Crystal, Symmetry, Functional, Result
potassium silver aluminum fluoride K2AgAl3F12, "R-3m, rhombohedral", r2SCAN, "electrons per atom (filled shells, K 3p) 6.0; band centre from the valence band top (filled shells, K 3p) -12.08 eV; electrons per atom (filled shells, Ag 4d) 10; band centre from the valence band top (filled shells, Ag 4d) -0.54 eV; electrons per atom (filled shells, Al 3p) 0.5; band centre from the valence band top (filled shells, Al 3p) -6.11 eV"
Rh2GeAs, "Pmc21, orthorhombic", r2SCAN, "electrons per atom (filled shells, As 4s) 1.6; band centre from the Fermi level (filled shells, As 4s) -12.11 eV; electrons per atom (filled shells, As 4p) 3.3; band centre from the Fermi level (filled shells, As 4p) -4.62 eV"
ZnBa2SbO6, "R-3m, rhombohedral", r2SCAN, "electrons per atom (filled shells, Ba 5p) 5.9; band centre from the valence band top (filled shells, Ba 5p) -10.52 eV; electrons per atom (filled shells, Zn 3d) 9.8; band centre from the valence band top (filled shells, Zn 3d) -4.95 eV; electrons per atom (filled shells, Sb 5s) 0.7; band centre from the valence band top (filled shells, Sb 5s) -7.43 eV"
sodium lithium molybdenum oxide Na2Li2MoO4, "P-1, triclinic", r2SCAN+U, "electrons per atom (filled shells, Mo 4d) 3.8; band centre from the valence band top (filled shells, Mo 4d) -3.84 eV; electrons per atom (filled shells, O 2p) 5.2; band centre from the valence band top (filled shells, O 2p) -3.37 eV"
Zr10RhSnSb4, I422, r2SCAN, "electrons per atom (filled shells, Sn 5p) 3.0; band centre from the Fermi level (filled shells, Sn 5p) -3.07 eV; electrons per atom (filled shells, Sb 5s) 1.5; band centre from the Fermi level (filled shells, Sb 5s) -10.21 eV; electrons per atom (filled shells, Sb 5p) 3.6; band centre from the Fermi level (filled shells, Sb 5p) -3.61 eV"
ScU3O10, P-1, r2SCAN+U, "electrons per atom (filled shells, Sc 3d) 1.1; band centre from the valence band top (filled shells, Sc 3d) -3.70 eV; electrons per atom (filled shells, U 6d) 1.6; band centre from the valence band top (filled shells, U 6d) -4.32 eV; electrons per atom (filled shells, U 5f) 2.5; band centre from the valence band top (filled shells, U 5f) -2.73 eV"
americium tantalum nitride AmTaN3, "Pnma, orthorhombic", r2SCAN, "electrons per atom (filled shells, Am 6d) 1.4; band centre from the Fermi level (filled shells, Am 6d) -3.38 eV; electrons per atom (filled shells, Am 5f) 6.1; band centre from the Fermi level (filled shells, Am 5f) -1.18 eV; electrons per atom (filled shells, Ta 5d) 2.6; band centre from the Fermi level (filled shells, Ta 5d) -3.94 eV"
Sc5Mg2Rh2Ga intermetallic, "P4/mbm, tetragonal", r2SCAN, "electrons per atom (filled shells, Sc 3d) 1.9; band centre from the Fermi level (filled shells, Sc 3d) -1.69 eV; electrons per atom (filled shells, Rh 4d) 8.5; band centre from the Fermi level (filled shells, Rh 4d) -2.81 eV; electrons per atom (filled shells, Ga 4s) 1.3; band centre from the Fermi level (filled shells, Ga 4s) -6.31 eV"
yttrium rhodium silicide YRh2Si2, "P4/nmm, tetragonal", r2SCAN, "electrons per atom (filled shells, Y 4d) 2.0; band centre from the Fermi level (filled shells, Y 4d) -2.79 eV; electrons per atom (filled shells, Rh 4d) 8.4; band centre from the Fermi level (filled shells, Rh 4d) -3.29 eV; electrons per atom (filled shells, Si 3p) 2.8; band centre from the Fermi level (filled shells, Si 3p) -3.83 eV"
lithium chromium sulfide Li2CrS3, "C2/c, monoclinic", r2SCAN, "electrons per atom (filled shells, Cr 3d) 4.7; band centre from the Fermi level (filled shells, Cr 3d) -2.16 eV; electrons per atom (filled shells, S 3p) 4.8; band centre from the Fermi level (filled shells, S 3p) -2.40 eV"
YNiGa5, P4/mmm, r2SCAN, "electrons per atom (filled shells, Ga 4p) 2.0; band centre from the Fermi level (filled shells, Ga 4p) -3.83 eV"
tin antimonide SnSb7, "Pm, monoclinic", r2SCAN+rVV10, "electrons per atom (filled shells, Sb 5p) 3.2; band centre from the Fermi level (filled shells, Sb 5p) -3.16 eV"